Calculated properties

ZrTe2 in P-3m1
functional: optB88-vdW
conventional cell volume: 95.15 Å³
number of atoms in the cell: 3

Hf₂ZnAl in Amm2
functional: DFT-PBEsol
unit-cell volume: 145.4 Å³
number of atoms in the cell: 8
volume per atom: 18.18 Å³